When Sn2BiNaTe4 (R-3m, rhombohedral) is calculated with r²SCAN+rVV10, the total magnetic moment is 0.00 μB per formula unit.
We ran r²SCAN+rVV10 on Sr2PtH2 (I4/mmm) and found that its total magnetic moment is 0.00 μB/formula unit.
We ran optB86b-vdW on Ru2VSi (Fm-3m) (remark: in its own antiferromagnetic order) and found that its magnetic moment per formula unit is 0.00 μB.
We ran DFT-r2SCAN on PbLiF3 (R3m, rhombohedral) and found that its total magnetic moment is 0.00 μB/formula unit.
When V2LaRbO6 (P4/mmm, tetragonal) is calculated with r²SCAN+U, the total magnetic moment is 0.00 μB per formula unit.
When HgCu2GeTe2Se2 (C2, monoclinic) is calculated with r²SCAN+rVV10, the magnetic moment is 0.00 μB per formula unit.
We ran DFT-r2SCAN on Be2Ta2Ge (P4/mbm, tetragonal) and found that its net moment is 0.00 μB/formula unit.
When NaFeZr2F11 (C2/m) is calculated with r²SCAN+U (remark: the magnetic order is undecided), the magnetic moment is 0.00 μB/formula unit.
When In2SeS2 (I41md, tetragonal) is calculated with r²SCAN+rVV10, the total magnetization per formula unit is 0.00 μ_B.
When Ga2RhHf (Cmcm, orthorhombic) is calculated with DFT-r2SCAN, the net magnetic moment is 0.00 μB per formula unit.
We ran DFT-r2SCAN on Pb2Sc4C (I4/mmm, tetragonal) and found that its magnetic moment is 0.00 μB/formula unit.
We ran DFT-PBE on L10 NiPt (P4/mmm) and found that its total spin moment is 1.00 μB per formula unit.
We ran HSE06+D3 on As10S12O12 (R-3m, rhombohedral) and found that its total spin moment per formula unit is 0.00 μB.
We ran DFT-r2SCAN on SnFeP2O8 (P21/m, monoclinic) and found that its total magnetic moment is 0.00 μB per formula unit.
We ran DFT-PBEsol on monostrontium ruthenate (I4/mcm, tetragonal) and found that its magnetic moment per formula unit is 1.63 μB.
When Ba4Sb2O (I4mm) is calculated with r²SCAN+rVV10, the total spin moment is 0.00 μB per formula unit.